Computed values

- Sc4Mn2Ga3C3 [No. 15]: r²SCAN states at the Fermi level per eV per atom of its element (Sc 3d) 0.15, states at the Fermi level per eV per atom of its element (Mn 3d) 0.24, states at the Fermi level per eV per atom of its element (Ga 4s) 0.021, states at the Fermi level per eV per atom of its element (Ga 4p) 0.17, states at the Fermi level per eV per atom of its element (C 2p) 0.10